Computed values

DFT-r2SCAN predicts that Ca2Rh3IrGe4 (P-4m2) has a shear modulus of 66.1 GPa, a Young's modulus of 167 GPa, a Poisson ratio of 0.26, a density of 8.09 g/cm³, a hydrostatic bulk modulus of 115 GPa and a universal anisotropy index of 0.22.
DFT-PBEsol gives the Al_Zn defect in CdZnSn2As4 (I-4) (site fraction 1/5) a theoretical gap between filled and empty levels of 0.000 eV.
DFT-r2SCAN gives HfTiNb2 (F-43m) a wavelength (dip in reflectance) of 520 nm and a reflectance (dip in reflectance) of 44 %.
DFT-r2SCAN predicts that Nb2Cr3Al (R-3m) has a mean Bader basin volume (Nb) of 15.7 Å³, a mean Bader basin volume (Cr) of 14.8 Å³ and a mean Bader basin volume (Al) of 8.8 Å³.